With rVV10, we obtain for HfZr2S2Se4 [No. 156] a unit cell volume of 224.5 Å³, a number of formula units Z of 1 and a volume per atom of 24.95 Å³. Calculations on Be4TeSe3 [No. 38] with r2SCAN yield a cell volume V of 310.2 Å³ and a number of formula units Z of 2. With PBEsol, we obtain for Hf2ZrC2N [No. 8] a unit cell volume of 290.9 Å³ and a number of formula units Z of 4. With r²SCAN+rVV10, we obtain for Cs2GdTbTe4 [P-3m1] a volume of the unit cell (Z = 1) of 313.3 Å³. With PET-OMat-S (machine-learned potential), we obtain for WNb [No. 221] a cell volume V of 34.24 Å³ and a number of atoms in the cell of 2. With HSEsol, we obtain for orthorhombic indium monosulfide a unit cell volume of 188.2 Å³, a number of atoms in the cell of 8 and a volume per atom of 23.53 Å³. Calculations on Ni2Fe3Sn(PO4)6 [No. 146] with r2SCAN yield a volume of the conventional unit cell (hexagonal axes) of 1295 Å³ and a number of formula units Z of 3. With PBE, we obtain for Ge5Si7 [No. 8] a cell volume V of 531.8 Å³, a number of atoms in the cell of 24 and a volume per atom of 22.16 Å³. Calculations on BaSnO3 [R-3] with HSE06 yield a volume of the conventional unit cell (hexagonal axes, 30 atoms) of 484.1 Å³. With r²SCAN+U, we obtain for Ca4MnFe3O10 [No. 14] a unit cell volume of 445.3 Å³ and a number of atoms in the cell of 36. Calculations on Eu3PtPd6B2 [No. 166] with PBE+U yield a unit cell volume (hexagonal axes) of 635.0 Å³ and a number of formula units Z of 3. With PET-OMAD-S (machine-learned potential), we obtain for Mg3SSe2 [No. 156] a volume of the unit cell (6 atoms) of 149.4 Å³. Calculations on rock-salt lead telluride [No. 225] with rev-vdW-DF2 yield a unit cell volume of 286.0 Å³ and a number of atoms in the cell of 8. With PBE+D3(BJ), we obtain for silicon diselenide (SiSe2) [No. 14] a unit cell volume of 308.7 Å³ and a number of atoms in the cell of 12. Calculations on thallium tungstate (Tl2WO4) [No. 164] with r2SCAN yield a unit-cell volume of 280.0 Å³ and a number of atoms in the cell of 14. With vdW-DF-cx, we obtain for kyawthuite (bismuth antimonate) [No. 15] a cell volume (Z = 4) of 312.5 Å³ and a volume per atom of 13.02 Å³. Calculations on Ti16Cu11P16Te8 [No. 164] with r2SCAN yield a conventional cell volume of 877.7 Å³, a number of formula units Z of 1 and a volume per atom of 17.21 Å³. Calculations on RuRh3 [Cmmm] with PBEsol yield a cell volume V (8 atoms) of 107.6 Å³. Calculations on Cu3SbSe4 [I-42m] with MS-PBEl yield a volume of the unit cell of 365.5 Å³ and a number of atoms in the cell of 16. With r2SCAN, we obtain for Ca5Si3 [I4/mcm] a conventional cell volume of 860.2 Å³ and a number of formula units Z of 4. With PBEsol, we obtain for In4Bi [No. 164] a unit-cell volume (5 atoms) of 134.6 Å³. With PBE, we obtain for B1 lead sulfide a cell volume (Z = 4) of 216.0 Å³. With r2SCAN, we obtain for MoGeSi [No. 123] a volume of the conventional unit cell (6 atoms) of 85.23 Å³. Calculations on Pt3CuAl4 [No. 146] with vdW-DF2 yield a cell volume V (hexagonal axes, 24 atoms) of 380.4 Å³. Calculations on Ca2LaS3 [No. 164] with PET-OMat-S (machine-learned potential) yield a conventional cell volume (Z = 1) of 144.1 Å³. With r2SCAN, we obtain for Ti2V2Zn [I4/mmm] a volume of the conventional unit cell (10 atoms) of 151.1 Å³. Calculations on NbMoN2 [No. 166] with PET-MAD-S 1.6 (machine-learned potential) (remark: doubtful: it relaxed to a cell whose proportions differ from the given one's by over 8%) yield a unit cell volume (hexagonal axes) of 125.3 Å³, a number of atoms in the cell of 12 and a volume per atom of 10.44 Å³. Calculations on NiZn4 [No. 229] with r2SCAN yield a volume of the conventional unit cell (10 atoms) of 162.7 Å³. With r2SCAN, we obtain for Sc3PdH4 [No. 123] a cell volume of 179.2 Å³ and a number of formula units Z of 2. With AM05, we obtain for K2Ca(CO3)2 [R-3m] a unit cell volume (hexagonal axes) of 462.3 Å³, a number of formula units Z of 3 and a volume per atom of 14.01 Å³. Calculations on Ba2SbSiAs [No. 11] with PBEsol yield a volume of the unit cell of 337.2 Å³, a number of atoms in the cell of 10 and a volume per atom of 33.72 Å³. Calculations on Au2ZnSiS4 [No. 31] with PET-MAD-S 1.6 (machine-learned potential) yield a cell volume V of 335.3 Å³ and a number of formula units Z of 2.